DFT results

crystal  symmetry  system  functional  surface ionisation energy [eV]
Nb3AgO8(110)  Ibam  O-terminated, with O and 2 O beneath, from the bulk band edges  HSE06 hybrid DFT  8.42
Zr6Rb4CCl18(001)  C2/m  Rb2Cl6-terminated, with 3 Zr beneath, from the bulk band edges  r²SCAN+rVV10  5.00
SnHfSrBaO6(100)  F-43m  HfSnO4-terminated, with BaSrO2 beneath, from the bulk band edges  HSE06 hybrid DFT  6.37
Cd2Hg2MgSe5(100)  I-4m2  Cd2Hg2MgSe5-terminated, with Cd2Hg2MgSe5 beneath, from the bulk band edges  r²SCAN+rVV10  5.76
SnCd2SiP4(110)  I-4  P-terminated, with CdSn beneath, from the bulk band edges  r2SCAN meta-GGA  5.46
CrSCl  P3m1  atomically thin sheet, 1-layer  HLE17  8.32
Cu2Mg2Sr2BaAs2P2(11-23)  P-3  -  r2SCAN meta-GGA  3.27
CdK4Cl6(01-12)  R-3c  Cl-terminated, with K beneath, from the bulk band edges  r²SCAN+rVV10  7.83
ordered Si0.5Ge0.25Sn0.25(010)  Fmm2  d_slab = 4.8 Å, hydrogen termination  EV93  4.57
Ba(OH)I  Pnma  (100) surface, ending in H over Ba, from the bulk band edges  r²SCAN+rVV10  5.17
Fe10O11(010)  P-1  terminated by half a plane of O, with Fe and O beneath, from the bulk band edges  r²SCAN+U  4.57
LiBS2O8  Pc  (021) surface, ending in 2 O (out of 3 O) over half a plane of O and O, from the bulk band edges  HSE06 hybrid DFT  10.31
barytocalcite BaCaC2O6(001)  -  O-terminated, with C beneath, from the bulk band edges  HSE06 hybrid DFT  7.71
Sc2GeTe(11-20)  P63/mmc  4.0 Å thick layer  MS-PBEl  4.82
Nb2LiKO4(0001)  R-3m  -  r2SCAN meta-GGA  2.74
wurtz-stannite AgCd2GaSe4  Pmn21  (110) surface, ending in Ag over Se, from the bulk band edges  HSE06 hybrid DFT  6.10